First-principles data

With PBEsol, we obtain for Cu3InY4 (space group Im-3m) a conventional cell volume of 349.0 Å³, a number of atoms in the cell of 16 and a volume per atom of 21.81 Å³. With MACE-MPA-0 (machine-learned potential), we obtain for AsSc2 (space group P4/nmm) a cell volume V of 119.2 Å³ and a number of atoms in the cell of 6.